Compound	Space group	Method	Result
monoclinic Cs2Y2UTe6	C2/m	r²SCAN+rVV10	tellurium 5s occupation number per atom 1.7; band center ε_5s − E_VBM of occupied Te states -10.25 eV; tellurium 5p occupation number per atom 4.7; band center ε_5p − E_VBM of occupied Te states -1.74 eV
monoclinic SrMg3GeN4	Cm	r2SCAN meta-GGA	germanium 4s occupation number per atom 1.0; band center ε_4s − E_VBM of occupied Ge states -10.29 eV; germanium 4p occupation number per atom 1.3; band center ε_4p − E_VBM of occupied Ge states -4.13 eV; nitrogen 2p occupation number per atom 4.8; band center ε_2p − E_VBM of occupied N states -2.06 eV
triclinic C16H17NO4S2	P-1	r²SCAN+rVV10	carbon 2p occupation number per atom 2.7; band center ε_2p − E_VBM of occupied C states -5.58 eV; hydrogen 1s occupation number per atom 0.7; band center ε_1s − E_VBM of occupied H states -5.82 eV; oxygen 2p occupation number per atom 4.3; band center ε_2p − E_VBM of occupied O states -4.41 eV
monoclinic C14H11FN2O3	Cc	r²SCAN+rVV10	nitrogen 2p occupation number per atom 3.2; band center ε_2p − E_VBM of occupied N states -4.26 eV; fluorine 2p occupation number per atom 5.2; band center ε_2p − E_VBM of occupied F states -6.31 eV
tetragonal FeON	I4/mmm	r2SCAN meta-GGA	iron 3d occupation number per atom 6.0; band center ε_3d − E_VBM of occupied Fe states -4.05 eV; oxygen 2p occupation number per atom 5.2; band center ε_2p − E_VBM of occupied O states -4.78 eV; nitrogen 2p occupation number per atom 3.2; band center ε_2p − E_VBM of occupied N states -7.20 eV
La4IrGe3	Pmm2	r2SCAN meta-GGA	germanium 4s occupation number per atom 1.3; occupied Ge 4s band center relative to the Fermi level -8.42 eV; germanium 4p occupation number per atom 2.8; occupied Ge 4p band center relative to the Fermi level -2.41 eV
tetragonal Rh2CuGa	P4/mmm	r2SCAN meta-GGA	rhodium 4d occupation number per atom 8.4; occupied Rh 4d band center relative to the Fermi level -2.46 eV; copper 3d occupation number per atom 9.6; occupied Cu 3d band center relative to the Fermi level -2.61 eV; gallium 4s occupation number per atom 1.1; occupied Ga 4s band center relative to the Fermi level -7.40 eV
AgHfCl6	C2/m	r²SCAN+rVV10	silver 4d occupation number per atom 9.5; band center ε_4d − E_VBM of occupied Ag states -3.32 eV; hafnium 5d occupation number per atom 2.4; chlorine 3p occupation number per atom 5.4; band center ε_3p − E_VBM of occupied Cl states -2.05 eV